| formula | symmetry | method | result |
|---|---|---|---|
| Ba3Si2P4 | C2/c | r2SCAN+rVV10 and r2SCAN | electron polaron coupling constant α 1.39; polaronic binding energy of a conduction electron 31 meV; electron polaron mass 0.57 mₑ; Fröhlich electron-phonon coupling parameter for holes 2.06; hole polaron binding energy 48 meV; polaron-renormalised hole mass 1.7 mₑ |
| Ga5P3Te2S | Pmm2 | DFT (r2SCAN) | electron polaron coupling constant α 0.247; polaronic binding energy of a conduction electron 7.9 meV; electron polaron mass 0.21 mₑ; Fröhlich electron-phonon coupling parameter for holes 0.437; hole polaron binding energy 15 meV; polaron-renormalised hole mass 0.58 mₑ |
| Ba2PO3N | Pnma | DFT (r2SCAN) | electron polaron coupling constant α 5.02; polaronic binding energy of a conduction electron 241 meV; Fröhlich electron-phonon coupling parameter for holes 5.71; mean LO phonon frequency ωLO 45 meV |
| NdTm3S6 | P21/m | DFT (r2SCAN) | electron polaron coupling constant α 1.51; polaronic binding energy of a conduction electron 58 meV; electron polaron mass 0.92 mₑ; Fröhlich electron-phonon coupling parameter for holes 1.63; hole polaron binding energy 62 meV; polaron-renormalised hole mass 1.0 mₑ |
| CuMg30AlO32 | P4/mmm | DFT (r2SCAN) | electron polaron coupling constant α 1.79; polaronic binding energy of a conduction electron 158 meV; electron polaron mass 0.53 mₑ; mean LO phonon frequency ωLO 86 meV |
| Sr3Ga2S6 | C2/c | DFT (r2SCAN) | electron polaron coupling constant α 2.67; polaronic binding energy of a conduction electron 82 meV; electron polaron mass 1.5 mₑ; Fröhlich electron-phonon coupling parameter for holes 3.02; hole polaron binding energy 94 meV; polaron-renormalised hole mass 2.3 mₑ |
| LaTeCl | P4/nmm | r2SCAN+rVV10 and r2SCAN | electron polaron coupling constant α 1.18; polaronic binding energy of a conduction electron 28 meV; electron polaron mass 0.53 mₑ; Fröhlich electron-phonon coupling parameter for holes 1.70; hole polaron binding energy 40 meV; polaron-renormalised hole mass 1.2 mₑ |
| InAl2F9 | P321 | DFT (r2SCAN) | electron polaron coupling constant α 3.80; polaronic binding energy of a conduction electron 259 meV; electron polaron mass 1.7 mₑ; Fröhlich electron-phonon coupling parameter for holes 10.6; mean LO phonon frequency ωLO 65 meV |
| MgZn3O4 | Cm | DFT (r2SCAN) | electron polaron coupling constant α 0.946; polaronic binding energy of a conduction electron 70 meV; electron polaron mass 0.30 mₑ; Fröhlich electron-phonon coupling parameter for holes 2.75; hole polaron binding energy 208 meV; polaron-renormalised hole mass 4.0 mₑ |
| Tl2(C2H2O4)(C2O4) | P21/c | r2SCAN+rVV10 and r2SCAN | electron polaron coupling constant α 6.78; Fröhlich electron-phonon coupling parameter for holes 8.91; mean LO phonon frequency ωLO 34 meV |
| Li2ZnGeO4 | Pmn21 | DFT (r2SCAN) | electron polaron coupling constant α 1.44; polaronic binding energy of a conduction electron 114 meV; electron polaron mass 0.52 mₑ; Fröhlich electron-phonon coupling parameter for holes 4.80; hole polaron binding energy 401 meV; polaron-renormalised hole mass 18 mₑ |
| low-temperature monoclinic bismuth phosphate | - | DFT (r2SCAN) | electron polaron coupling constant α 3.45; polaronic binding energy of a conduction electron 175 meV; electron polaron mass 1.7 mₑ; Fröhlich electron-phonon coupling parameter for holes 5.98; mean LO phonon frequency ωLO 48 meV |